crystal; space group; method; longitudinal piezoelectric e constant maximised over direction [C m⁻²]; maximum longitudinal piezoelectric coefficient d_33* [pC/N]; maximum piezoelectric strain constant in shear [pC/N]; unsigned hydrostatic piezo coefficient d_h [pC/N]; maximum longitudinal piezoelectric voltage coefficient g_33* [mV m/N]; max. coupling kt² [%]
GeSi3; P-4m2; r²SCAN; 0.02; 0.1; 0.3; 0.0; 1.2; 0.0
NiGeO2; P1; r2SCAN+U and HSE06; 3.01; 41.9; 127; 90.7; 244; 20.4
La3AuSiSe7; P63; r2SCAN+rVV10 and r2SCAN; 0.37; 7.5; 11.4; 2.5; 52.9; 1.0
Cs2Te3; Cmc2_1; r2SCAN+rVV10 and r2SCAN; 0.50; 20.1; 31.2; 20.9; 165; 7.7